First-principles data

1. monoclinic La2CuCoO6 (P21/c): r2SCAN+U shifted to the HSE06 gap RI at 589 nm (close to the ab-plane normal) 3.91, n_b(589 nm) 4.50, refractive index at 589 nm in a direction 7° from the a axis 4.55
2. trigonal TaVI6 (P-31m): r2SCAN+U+rVV10 magnetic polarization J 0.081 T
3. trigonal Ti2CTe2 (P-3m1): r2SCAN+rVV10 calculated bandgap energy 0.00 eV
4. Cu2AlGaO4 (R-3m): r2SCAN B_0 182 GPa
5. NbS2F2 (P-1), (001) surface, ending in S over SF2, from the bulk band edges: HSE06 surface IP 6.09 eV
6. tetragonal La2MnO2Se2 (P-4m2): r2SCAN number of electrons in occupied 2p states per O atom 4.7, oxygen 2p band centre (filled states only, valence band top at zero) -2.63 eV, number of electrons in occupied 4p states per Se atom 4.9, selenium 4p band centre (filled states only, valence band top at zero) -1.74 eV
7. cubic ordered Mg0.25Cd0.75S (P-43m), temperature: 300: Boltzmann equation in PET-MAD, on a structure that the potential relaxed and DFT didn't Tr(κ_L)/3 at 300 K (BTE, ML interatomic potential) 8.69 W/(m K), κ_L along the highest-κ_L direction (BTE, MLIP, 300 K) 8.69 W/(m K), lowest directional lattice thermal conductivity at 300 K from the Boltzmann transport equation with a machine-learning interatomic potential 8.69 W/(m K), ratio of largest to smallest principal lattice thermal conductivity at 300 K from the phonon Boltzmann equation with a machine-learnt potential 1.00, orientation-averaged phonon thermal conductivity at 300 K excluding phonon-isotope scattering (BTE with MLIP force constants) 8.93 W/(m K), MLIP-BTE average phonon linewidth normalized by frequency at 300 K 1.73 %
8. La4Pt2Au5 (P2/m): r2SCAN free-carrier plasma frequency 3.44 eV, rms band velocity at the Fermi level 4.21 ×10⁵ m/s, figure of merit ρ_0λ 18.7 ×10⁻¹⁶ Ω m², ω_p,min 3.21 eV, maximum plasma frequency 3.63 eV, product of resistivity and electron mean free path along the most favourable axis 16.1 ×10⁻¹⁶ Ω m²
9. film of Al(001) on VB(101): r2SCAN+rVV10 interface separation energy 3.28 J m-2, work of adhesion (capped at twice the metal surface energy) 2.39 J m-2, Young contact angle θ_Y 0 °, equilibrium interface separation d_eq 1.55 angstrom
10. cubic Sr2CaIrO6 (Fm-3m): r2SCAN formation energy from the elements -2.32 eV per atom
11. rhombohedral Ba2Ni2Ga (R-3m): r2SCAN+rVV10 DOS(E_F) 0.77 per eV per atom
12. monoclinic Sr2Ga2GeO7 (P21): DD-r2SCANH with spin-orbit coupling calculated bandgap energy 6.56 eV
13. zinc-blende SiGe (F-43m), P on Ge's site next to Sb on Si's site, an ordered alloy: HSE06 (remark: P_Ge–Sb_Si(+2) can rearrange into a lower defect; shallow levels aren't counted) highest stable charge state q_max 2 e
14. tetragonal TiNbSi2P2 (P4mm): r2SCAN shortest Si–Si bond length 2.41 angstrom, NN Ti–P separation 2.58 angstrom, NN Nb–P separation 2.61 angstrom
15. substitutional Sb on the As site at the AlAs/GaAs(001) interface, 0.78×10¹⁴ per cm²: r2SCAN interfacial segregation energy relative to bulk GaAs 0.00 eV, interfacial segregation energy relative to bulk AlAs -0.31 eV, change in the band offsets of AlAs relative to GaAs 0.00 eV
16. orthorhombic V2N (Pbcn): r2SCAN DOS(E_F) 0.61 per eV per atom